Within r2SCAN, orthorhombic Cu2SiSe3 (space group Cmc21) (T = 600 K) is found to have an ω at 50% κ_ph accumulation (100 nm grains) of 37 cm⁻¹ and an ω at 90% κ_ph accumulation (100 nm grains) of 88 cm⁻¹. La2BiInO7 (space group Imma) (at 600 K) was studied in r2SCAN, where its ω at 50% κ_ph accumulation (100 nm grains) equals 60 cm⁻¹ and its ω at 90% κ_ph accumulation (100 nm grains) equals 181 cm⁻¹.